First-principles data

* tetragonal YMnCuSi2 (yttrium manganese copper silicide) in I-4m2: r2SCAN + spin-orbit coupling magnetic anisotropy energy density -0.38 MJ/m³, E_MAE -0.19 meV per magnetic atom, spin magnetization 0.50 T
* orthorhombic MoMnAs2 (molybdenum manganese arsenide) in Pmn2_1: r2SCAN + spin-orbit coupling magnetic anisotropy energy density 0.91 MJ/m³, magnetic anisotropy field HK 4.1 T, hardness parameter κ 1.92, upper limit of the energy product 61 kJ/m³, spin magnetization 0.55 T
* tetragonal Br1 Cl5 Rb2 Tc1 in I4mm: r2SCAN + spin-orbit coupling magnetic anisotropy energy density -0.26 MJ/m³, E_MAE -0.41 meV per magnetic atom
* tetragonal Co1 Ga2 Mn1 Rh2 Ti2 in P-4m2: r2SCAN + spin-orbit coupling magnetic anisotropy energy density -0.38 MJ/m³, E_MAE -0.13 meV per magnetic atom, spin magnetization 0.18 T
* triclinic Co2Pd2Pt5 intermetallic in P-1: r2SCAN + spin-orbit coupling magnetic anisotropy energy density 6.27 MJ/m³, magnetic anisotropy field HK 26 T, hardness parameter κ 4.58, upper limit of the energy product 75 kJ/m³, spin magnetization 0.61 T
* tetragonal SrRh2Cu4 intermetallic in I4/mmm: r2SCAN + spin-orbit coupling magnetic anisotropy energy density -4.55 MJ/m³, E_MAE -1.5 meV per magnetic atom, spin magnetization 0.13 T
* tetragonal MoMn3Pd12 intermetallic in P4/mmm: r2SCAN + spin-orbit coupling magnetic anisotropy energy density 0.22 MJ/m³, E_MAE 0.11 meV per magnetic atom, magnetic anisotropy field HK 0.76 T, hardness parameter κ 0.73, upper limit of the energy product 102 kJ/m³, spin magnetization 0.72 T